According to r2SCAN+rVV10, I4/mmm NbGa3(101) on Cmcm Al2TiO5(010) has a shortest distance across the interface of 2.06 Å and an interface dipole barrier of -0.246 eV.

According to r2SCAN+rVV10, cubic LaSe (100)/tetragonal TaP (001) has a shortest distance across the interface of 2.62 Å and a work function difference (LaSe minus TaP) of -2.17 eV.

According to r2SCAN+rVV10, body-centered cubic V (100)/cubic BaZrO3 (100) has a shortest distance across the interface of 2.00 Å and an interface dipole barrier of 1.00 eV.

At the r2SCAN+rVV10 level, Pm-3m LuPd(111) on Fm-3m K2SiF6(111) shows a shortest distance across the interface of 2.77 Å and an interface dipole barrier of 1.53 eV.

According to r2SCAN+rVV10, cubic Cu3Au (110)/tetragonal ScVO4 (101) has a shortest distance across the interface of 1.97 Å and an interface dipole barrier of 0.888 eV.

According to r2SCAN+rVV10, cubic LaMg (100)/cubic InAs (100) has a shortest distance across the interface of 2.66 Å.

According to r2SCAN+rVV10, hexagonal ScB2 (10-11)/orthorhombic SrSnO3 (001) has a shortest distance across the interface of 1.43 Å and an interface dipole barrier of -0.45 eV.

At the r2SCAN+rVV10 level, face-centered cubic Rh (110)/cubic BeS (110) shows a shortest distance across the interface of 2.27 Å and an interface dipole barrier of -0.46 eV.